Formula & Space group & Functional & Result \\
\hline
BiSr3O5 & P4/mmm, #123 & DFT (r2SCAN) & volume of the unit cell (Z = 1) 152.6 Å³ \\
VLiK2O4 & C2/m, #12 & DFT (r2SCAN) & unit cell volume (32 atoms) 480.3 Å³ \\
Pd3TiSi8 & Pm-3m, #221 & hybrid DFT (HSE06) & cell volume V (Z = 1) 196.0 Å³; volume per atom 16.33 Å³ \\
Y2C3N6 & R-3c, #167 & PET-OMat-S (machine-learned potential) & unit cell volume (hexagonal axes) 1088 Å³; number of formula units Z 6 \\
Pt2SrGe2 & I4/mmm, #139 & DFT (PBE) & cell volume 206.7 Å³; number of formula units Z 2; volume per atom 20.67 Å³ \\
HfY3La3SrO12 & P1, #1 & DFT (r2SCAN) & unit cell volume (20 atoms) 297.8 Å³ \\
SrCaHf2O6 & P4/mmm & DFT (PBEsol) & unit cell volume 135.7 Å³; number of formula units Z 1 \\
UB12 & Fm-3m & PET-OMat-S (machine-learned potential) & volume of the conventional unit cell (Z = 4) 412.8 Å³; volume per atom 7.939 Å³ \\
Fe7Co & Fm-3m, #225 & PET-OMat-S (machine-learned potential) & unit cell volume (Z = 4) 339.4 Å³ \\
Al2Ba2Te5 & R-3m, #166 & DFT (r2SCAN) & volume of the conventional unit cell (hexagonal axes, 27 atoms) 1034 Å³ \\
AlMnCrSi3 & Amm2, #38 & DFT (r2SCAN) & unit cell volume (12 atoms) 140.8 Å³ \\
SmCsGeSe4 & P212121, #19 & rVV10 & cell volume 896.8 Å³; number of formula units Z 4 \\